Compound & Space group & System & Method & Remark & Result \\
\hline
InTe$_6$Zn$_5$ & R3m & H interstitial & r2SCAN meta-GGA & - & binding energy of one added H atom -0.71 eV; volume that one added H atom takes up 17.1 Å³; change of the cell's net moment with one H atom added 0.00 μB \\
Ti2Ge3Si & C2 & interstitial H & r2SCAN meta-GGA & in a cell of 12 atoms & binding energy of one added H atom -0.54 eV; volume that one added H atom takes up 2.9 Å³ \\